We ran optB88-vdW on LaPd2Pb (P4/mmm) (remark: doubtful: the cell and its end members may not have kept one structure) and found that its energy of mixing from LaPb3 and LaPd3 in the Pm-3m structure is 140.5 meV/atom.